First-principles data

According to DFT-r2SCAN, the 99Ru Mössbauer spectrum of MnFe4Ru in F-43m has a Ru isomer shift δ (vs. Ru metal) of -0.24 mm/s and a quadrupole coupling eQV_zz at the Ru site of 0.00 mm/s.
At the PBEsol+DMFT level, Zr2CoNiPb2 in P-4m2 shows a largest long-lived d-shell local moment in the paramagnetic state of 0.641 μ_B, a highest instantaneous on-site magnetic moment of the d electrons of 1.476 μ_B and a quasiparticle mass enhancement of 1.503.
At the DFT-r2SCAN level, BaAl₂P₂ in P2₁/c, No. 14 shows a 44 component of the elastic stiffness tensor in Voigt notation of 45.0 GPa, a 55 component of the elastic stiffness tensor in Voigt notation of 39.5 GPa, a 66 component of the elastic stiffness tensor in Voigt notation of 30.0 GPa, a 15 component of the elastic stiffness tensor in Voigt notation of -17.2 GPa, a 25 component of the elastic stiffness tensor in Voigt notation of 6.9 GPa and a 35 component of the elastic stiffness tensor in Voigt notation of -5.6 GPa.
According to DFT-r2SCAN, PbZrO₃ in Amm2, No. 38 has a maximum clamped-ion Pockels coefficient of 0.87 pm/V.
According to r2SCAN+rVV10, cubic HfRu(111) on an orthorhombic CaAg(010) substrate has a W_sep of 2.59 J m⁻², a minimum distance across the interface d_min of 2.70 Å and a V_CPD of 1.47 eV.
According to MACE-MPA-0 (machine-learned potential), Sr₄TiCoO₈ in Cmmm, No. 65 has a GH of 46.39 GPa, a Hill-averaged Young's modulus of 119.6 GPa, a ν_VRH of 0.289, a longitudinal sound speed in the polycrystalline material of 5.535 km s⁻¹, a transverse elastic wave velocity in the polycrystal of 3.017 km s⁻¹ and an elastic Debye temperature θD of 419.5 K.
At the DFT-r2SCAN level, CaLaPdGe₂ in C2/m, No. 12 shows a volume-normalized absorption cross section of a small nanosphere in water (400–700 nm) of 16 μm²/μm³ and a volume-normalized absorption cross section of a small nanosphere in water (700–1350 nm) of 6.0 μm²/μm³.
At the DFT-r2SCAN level, ZnMnGa₄S₈ in P4̄, No. 81 (300 K) shows a lattice thermal conductivity κL of 12 W m⁻¹ K⁻¹, a lattice thermal conductivity κ_pure of isotopically pure material of 12 W m⁻¹ K⁻¹, a lattice thermal conductivity at a grain size of 100 nm of 5.0 W m⁻¹ K⁻¹, a phonon thermal diffusivity of 6.7 mm²/s, a constant-volume volumetric heat capacity ρc_v of 1.73 MJ/(m³ K) and a mode-heat-capacity-weighted average anharmonic linewidth as a percentage of frequency of 0.93.
According to DFT-r2SCAN, Ga₂₇As₂₅N₂ in P1, No. 1 has an E_hull of 58 meV per atom, an energy of cohesion of 3.34 eV per atom and a density of 5.37 g/cc.
According to r2SCAN+U, Sr₄NbVO₈ in Cmmm, No. 65 has a density of 5.25 g/cc.
At the DFT-r2SCAN level, Ca2Ni3GaGe4 in P-4m2 shows a rigidity modulus of 40.0 GPa, a Young's modulus E of 106 GPa, a Poisson ratio (ν) of 0.32, a density of 6.12 g/cc, a B of 98.5 GPa and a Ranganathan–Ostoja-Starzewski anisotropy index of 0.23.
According to DFT-r2SCAN, Be24C9N4 in I4/m has a ΔEf of -0.48 eV per atom.
At the DFT-r2SCAN level, EuSc(BO₃)₂ in R3̄, No. 148 shows a magnetization of 0.62 T.
At the DFT-r2SCAN level, tetragonal As₂O₅ (remark: signs depend on the cell's orientation) shows an electro-optic coefficient r41 of 0.42 pm/V.
At the an optimally tuned hybrid (PBE-based, with a spin-orbit correction) level, AgAlO₂ in Fmmm, No. 69 shows a theoretical difference between the minimum direct gap and the fundamental gap with the optimally tuned hybrid functional of 0.32 eV.
At the DD-r2SCANH+SOC level, SrLaAuS3 in Cmcm shows a theoretical lowest direct bandgap of 2.840 eV.